Computed values

| compound | space group | theory | result |
|---|---|---|---|
| trigonal WNbSi2C4 | P3m1 | PET-OMAD-S (machine-learned potential) | cell volume (Z = 1) 94.41 Å³; volume per atom 11.80 Å³ |
| rhombohedral NbHfCSi | R3m | PBE | cell volume (hexagonal axes) 179.2 Å³; number of formula units Z 3; volume per atom 14.93 Å³ |
| cubic InSbH6 | Fm-3m | PET-MAD-S 1.6 (machine-learned potential) | cell volume 478.3 Å³; number of formula units Z 4 |
| tetragonal TiZrO4 | P-42_1m | rigid-ion Morse (force field) | cell volume (12 atoms) 139.4 Å³; volume per atom 11.62 Å³ |